r2SCAN meta-GGA run on Y3ZrN4(110) surface in Cmmm, top layer a half-occupied layer of Y, then 2 N finished: specific surface energy = 2.29 J m⁻²
DFT (PBEsol) run on GaAl2P3 in Imm2, under an applied pressure of 4 GPa finished: cell volume per atom = 19.5 Å3/atom